First-principles data

C5H5O4Cl (P-1) by r2SCAN+rVV10 => density-of-states mass of conduction electrons 17 m₀, N_c at 300 K 1.7e+21 cm^-3, energy distance from the lowest conduction band to the next 0.07 eV, m_h* 7.2 m₀, hole density-of-states effective mass 8.1 m₀, effective valence band density of states (300 K) 5.8e+20 cm^-3
LiCrO2 (Fd-3m) by r2SCAN+U => density-of-states mass of conduction electrons 8.5 m₀, N_c at 300 K 6.2e+20 cm^-3, separation between the lowest conduction band and the next one of the same spin 0.00 eV, m_h* 3.8 m₀, hole density-of-states effective mass 3.9 m₀, effective valence band density of states (300 K) 2e+20 cm^-3